Simulation summary

Calculations on n-type conduction in monoclinic Na2CS3 in C2/c with HSE06 + SOC yield a maximum power factor per unit relaxation time (PF/τ) at 300 K of 8.7 ×10¹⁰ W/(m K² s), a maximum power factor per unit relaxation time (PF/τ) at 600 K of 19 ×10¹⁰ W/(m K² s) and a maximum power factor per unit relaxation time (PF/τ) at 900 K of 29 ×10¹⁰ W/(m K² s).
Calculations on n-type conduction in tetragonal AlGaSrTe4 in P4/nbm with HSE06 + SOC yield a (S²σ/τ)_max at T = 600 K subject to abs(S) ≥ 100 μV/K of 5.7 ×10¹⁰ W/(m K² s) and a (S²σ/τ)_max at T = 900 K subject to abs(S) ≥ 100 μV/K of 15 ×10¹⁰ W/(m K² s).
Calculations on holes in orthorhombic TaCuRb2S4 in Fddd with r2SCAN + SOC yield a maximum power factor per unit relaxation time (PF/τ) at 300 K of 16 ×10¹⁰ W/(m K² s), a maximum power factor per unit relaxation time (PF/τ) at 600 K of 26 ×10¹⁰ W/(m K² s) and a maximum power factor per unit relaxation time (PF/τ) at 900 K of 29 ×10¹⁰ W/(m K² s).
With HSE06 + SOC, we obtain for holes in orthorhombic Zn2CsHP2O8 in Cmce (remark: The holes are so heavy that they may hop rather than move in bands, which the calculation assumes) a maximum power factor per unit relaxation time (PF/τ) at 300 K of 9.0 ×10¹⁰ W/(m K² s), a maximum power factor per unit relaxation time (PF/τ) at 600 K of 11 ×10¹⁰ W/(m K² s) and a maximum power factor per unit relaxation time (PF/τ) at 900 K of 10 ×10¹⁰ W/(m K² s).
Calculations on n-type conduction in monoclinic Al2Ba3S6 in C2/c with r2SCAN + SOC yield a maximum power factor per unit relaxation time (PF/τ) at 300 K of 7.9 ×10¹⁰ W/(m K² s), a maximum power factor per unit relaxation time (PF/τ) at 600 K of 14 ×10¹⁰ W/(m K² s) and a maximum power factor per unit relaxation time (PF/τ) at 900 K of 18 ×10¹⁰ W/(m K² s).
Calculations on electrons in IrAsSe in Pca21 with r2SCAN + SOC yield a (S²σ/τ)_max at T = 300 K subject to abs(S) ≥ 100 μV/K of 3.3 ×10¹⁰ W/(m K² s) and a (S²σ/τ)_max at T = 600 K subject to abs(S) ≥ 100 μV/K of 22 ×10¹⁰ W/(m K² s).
With HSE06 + SOC, we obtain for holes in orthorhombic Sc2CaO4 in Pnma a maximum power factor per unit relaxation time (PF/τ) at 300 K of 9.7 ×10¹⁰ W/(m K² s), a maximum power factor per unit relaxation time (PF/τ) at 600 K of 24 ×10¹⁰ W/(m K² s) and a maximum power factor per unit relaxation time (PF/τ) at 900 K of 34 ×10¹⁰ W/(m K² s).
With r2SCAN + SOC, we obtain for electrons in In4SiS4 in Cc (remark: The undoped crystal's own electrons and holes change the coefficient by 10 μV/K or more up to 10¹⁸ per cm³ at 900 K, and the second set's often at heavier doping and lower temperature too. Those values hang on the gap, and on giving electrons and holes the same relaxation time. r2SCAN usually makes a gap too narrow. HSE06 gives these bands a gap of 1.18 eV) a maximum power factor per unit relaxation time (PF/τ) at 300 K of 12 ×10¹⁰ W/(m K² s), a maximum power factor per unit relaxation time (PF/τ) at 600 K of 24 ×10¹⁰ W/(m K² s) and a maximum power factor per unit relaxation time (PF/τ) at 900 K of 29 ×10¹⁰ W/(m K² s).
Calculations on n-type conduction in monoclinic CsLiSO3·2H2O in Cm with r2SCAN + SOC yield a maximum power factor per unit relaxation time (PF/τ) at 300 K of 11 ×10¹⁰ W/(m K² s), a maximum power factor per unit relaxation time (PF/τ) at 600 K of 27 ×10¹⁰ W/(m K² s) and a maximum power factor per unit relaxation time (PF/τ) at 900 K of 37 ×10¹⁰ W/(m K² s).
Calculations on electrons in Bi2Se2S in Immm with r2SCAN + SOC (remark: The undoped crystal's own electrons and holes change the coefficient by 10 μV/K or more up to 10¹⁸ per cm³ at 300 K, up to 10¹⁹ at 600 K and up to 10²⁰ at 900 K, and the second set's often at heavier doping and lower temperature too. Those values hang on the gap, and on giving electrons and holes the same relaxation time. r2SCAN usually makes a gap too narrow. HSE06 gives these bands a gap of 0.10 eV) yield a maximum power factor per unit relaxation time (PF/τ) at 300 K of 15 ×10¹⁰ W/(m K² s), a maximum power factor per unit relaxation time (PF/τ) at 600 K of 48 ×10¹⁰ W/(m K² s) and a maximum power factor per unit relaxation time (PF/τ) at 900 K of 86 ×10¹⁰ W/(m K² s).
With r2SCAN + SOC, we obtain for n-type conduction in orthorhombic ScZnAg2F7 in Imm2 a maximum power factor per unit relaxation time (PF/τ) at 300 K of 3.2 ×10¹⁰ W/(m K² s), a maximum power factor per unit relaxation time (PF/τ) at 600 K of 8.8 ×10¹⁰ W/(m K² s) and a maximum power factor per unit relaxation time (PF/τ) at 900 K of 16 ×10¹⁰ W/(m K² s).
With r2SCAN + SOC, we obtain for n-type conduction in tetragonal BeZn3Te4 in I-42m a (S²σ/τ)_max at T = 300 K subject to abs(S) ≥ 100 μV/K of 18 ×10¹⁰ W/(m K² s).